Simulation summary

cubic InPd3 (Pm-3m)
functional: DFT (PBEsol)
unit-cell volume: 62.59 Å³
number of formula units Z: 1

tetragonal IrFeO4 (I41md)
functional: r2SCANh
unit-cell volume: 250.6 Å³
number of formula units Z: 4